DFT results

PET-OMAD-S (machine-learned potential) run on Cd3Sn2SeTe4 in I4mm, no. 107 finished: unit cell volume = 553.6 Å³, number of atoms in the cell = 20
LDA run on MnSe (manganese selenide) in P63/mmc, no. 194 (remark: not the ground state) finished: unit cell volume (Z = 2) = 61.60 Å³